trigonal Cs₂CaCdI₆ [No. 164] by r2SCAN+rVV10 shifted to the HSE06 gap => refractive index n (λ → ∞) 1.95, high-frequency dielectric constant 3.81, real part of the complex refractive index at 589 nm 2.02, optical anisotropy Δn in the long-wavelength limit 0.017, refractive-index anisotropy at 589 nm 0.029, reciprocal dispersive power 19
orthorhombic Ce₂ThO₆ [No. 71] by r2SCAN shifted to the HSE06 gap => refractive index n (λ → ∞) 2.29, high-frequency dielectric constant 5.24, real part of the complex refractive index at 589 nm 2.40, optical anisotropy Δn in the long-wavelength limit 0.005, refractive-index anisotropy at 589 nm 0.004, reciprocal dispersive power 14
monoclinic K₂Pt(H₂O₂)(CN)₄ [No. 15] by r2SCAN shifted to the HSE06 gap => refractive index n (λ → ∞) 1.79, high-frequency dielectric constant 3.20, real part of the complex refractive index at 589 nm 1.98, optical anisotropy Δn in the long-wavelength limit 0.028, refractive-index anisotropy at 589 nm 0.464, energy at which direct absorption first reaches 1 per micrometre 2.44 eV
monoclinic Tl₂WBr₄Cl₂ [No. 12] by r2SCAN+U+rVV10 shifted to the HSE06 gap => refractive index n (λ → ∞) 2.28, high-frequency dielectric constant 5.20, real part of the complex refractive index at 589 nm 2.61, optical anisotropy Δn in the long-wavelength limit 0.134, refractive-index anisotropy at 589 nm 0.482, energy at which direct absorption first reaches 1 per micrometre 2.10 eV
Rb2NaUF8 [I-4m2] by r2SCAN+U shifted to the HSE06 gap => refractive index n (λ → ∞) 1.50, high-frequency dielectric constant 2.24, real part of the complex refractive index at 589 nm 1.51, optical anisotropy Δn in the long-wavelength limit 0.008, refractive-index anisotropy at 589 nm 0.009, reciprocal dispersive power 51
trigonal AcAuAsH [No. 156] by r2SCAN shifted to the HSE06 gap => refractive index n (λ → ∞) 3.99, high-frequency dielectric constant 15.9, real part of the complex refractive index at 589 nm 3.80, optical anisotropy Δn in the long-wavelength limit 0.187, refractive-index anisotropy at 589 nm 0.096, energy at which direct absorption first reaches 1 per micrometre 1.02 eV
tetragonal Zr₂OsPdSb₂ [No. 122] by r2SCAN shifted to the HSE06 gap => refractive index n (λ → ∞) 3.97, high-frequency dielectric constant 15.8, real part of the complex refractive index at 589 nm 5.39, optical anisotropy Δn in the long-wavelength limit 0.022, refractive-index anisotropy at 589 nm 0.072, energy at which direct absorption first reaches 1 per micrometre 1.82 eV
tetragonal Li₂Ag₂TiS₄ [No. 121] by r2SCAN shifted to the HSE06 gap => refractive index n (λ → ∞) 2.32, high-frequency dielectric constant 5.40, real part of the complex refractive index at 589 nm 2.49, optical anisotropy Δn in the long-wavelength limit 0.095, refractive-index anisotropy at 589 nm 0.106, energy at which direct absorption first reaches 1 per micrometre 2.88 eV
P2Se3 [P21/c] by r2SCAN+rVV10 shifted to the HSE06 gap => refractive index n (λ → ∞) 2.80, high-frequency dielectric constant 7.84, real part of the complex refractive index at 589 nm 3.09, optical anisotropy Δn in the long-wavelength limit 0.412, refractive-index anisotropy at 589 nm 0.504, energy at which direct absorption first reaches 1 per micrometre 2.66 eV
monoclinic Rb₂CeAu₂Se₄ [No. 12] by r2SCAN+rVV10 shifted to the HSE06 gap => refractive index n (λ → ∞) 2.79, high-frequency dielectric constant 7.76, real part of the complex refractive index at 589 nm 3.12, optical anisotropy Δn in the long-wavelength limit 0.469, refractive-index anisotropy at 589 nm 0.694, energy at which direct absorption first reaches 1 per micrometre 1.09 eV
monoclinic K₂SiS₃ [No. 12] by r2SCAN+rVV10 shifted to the HSE06 gap => refractive index n (λ → ∞) 1.91, high-frequency dielectric constant 3.66, real part of the complex refractive index at 589 nm 1.96, optical anisotropy Δn in the long-wavelength limit 0.087, refractive-index anisotropy at 589 nm 0.101, reciprocal dispersive power 25
C4H10N12O8 [C2/c] by r2SCAN+rVV10 shifted to the HSE06 gap => refractive index n (λ → ∞) 1.71, high-frequency dielectric constant 2.94, real part of the complex refractive index at 589 nm 1.76, optical anisotropy Δn in the long-wavelength limit 0.148, refractive-index anisotropy at 589 nm 0.160, reciprocal dispersive power 23